Calculated properties

Q: What does DFT (r2SCAN) give for Y12Cu5Ga2 (Imm2)?
A: The unit cell volume (38 atoms) is 960.6 Å³.

Q: What does DFT (r2SCAN) give for PdSbO4 (I4_1md)?
A: The volume of the unit cell is 277.4 Å³ and the number of atoms in the cell is 24.

Q: What does OFR2 give for CaZn2P2 (P-3m1)?
A: The unit cell volume is 93.00 Å³ and the number of atoms in the cell is 5.

Q: What does MACE-MPA-0+D3(BJ) (machine-learned potential) give for HfCl4 (P2/c)?
A: The volume of the conventional unit cell is 277.9 Å³ and the number of formula units Z is 2.

Q: What does DFT (r2SCAN) give for B2 FeCo (Pm-3m)?
A: The volume of the unit cell is 22.86 Å³ and the number of atoms in the cell is 2.

Task: estimate the r2SCAN+U result for RbZnMoF6 (Imma).
Answer: unit cell volume 599.8 Å³ and number of formula units Z 4

Task: estimate the DFT (PBEsol) result for CaZn7S5Se3 (P3m1).
Answer: unit cell volume (16 atoms) 342.9 Å³ and volume per atom 21.43 Å³

Q: What does DFT (LDA) give for K2YO6I (Fm-3m)?
A: The unit cell volume (40 atoms) is 553.8 Å³ and the volume per atom is 13.85 Å³.